DFT results

Crystal & Space group & Method & ε′(633 nm) & Optical dielectric constant (imaginary part, 633 nm) \\
\hline
Al$_{4}$ZnCu$_{7}$ & P$\bar{1}$ & r2SCAN & -7.7 & 24 \\
VB$_{3}$ & R$\bar{3}$m & r2SCAN & -3.7 & 15 \\
TaCu$_{2}$Ge & P4/mmm & r2SCAN & 9.2 & 16 \\
inverse perovskite InSc$_{3}$N & - & r2SCAN & 2.3 & 21 \\
WN & Pm$\bar{3}$m & r2SCAN & 13 & 16 \\
CuPd$_{4}$Ni & P4/mmm & r2SCAN & -15 & 18 \\
BiZn$_{2}$Pd$_{6}$ & C2/m & r2SCAN & -11 & 20 \\
AgPtRu & P4/nmm & r2SCAN & -24 & 35 \\